DFT results

| compound | space group | experiment | method | remark | E_f [eV atom⁻¹] |
|---|---|---|---|---|---|
| CsZnBi | P4/nmm | - | PET-MAD-S 1.6 (machine-learned potential) | - | -0.36 |
| Co₂Mo₅N₈ | P2/c | - | DFT (r2SCAN) | - | -0.44 |
| VNi₂Rh₅ | Fmm2 | - | DFT (r2SCAN) | - | -0.14 |
| Ta5Sn3 | I4/mcm | - | PET-MAD-S 1.6 (machine-learned potential) | - | -0.01 |
| RbK2Tl3I6 | C2/m | - | r²SCAN+rVV10 | - | -1.19 |
| Ti2Ni2AlBi | I-42d | - | DFT (r2SCAN) | - | -0.45 |
| Fe₂Ga₂Te₅ | Pmmn | - | r²SCAN+rVV10 | - | -0.18 |
| ScCl3·6H2O | P21/c | ScCl3(H2O)6 (phase not stated): formation enthalpy -666.6 kcal/mol (298 K) | r²SCAN+rVV10 | - | -1.37 |
| NaCu₂O₂ | Pnma | - | DFT (r2SCAN) | - | -1.00 |
| Ti₂MoGa | Fm3̄m | - | DFT (PBEsol) | - | -0.36 |
| Pb₅TeS₄ | I4/m | - | DFT (r2SCAN) | - | -0.60 |
| KAgCdSe₂ | P2/c | - | r²SCAN+D4 | doubtful: it includes the strain energy of another functional's geometry | -0.76 |